Calculated properties

SrMgH4 (Cmc21)
functional: r2SCAN
calculated electronic band gap Eg in the nonpolar reference state: 2.63 eV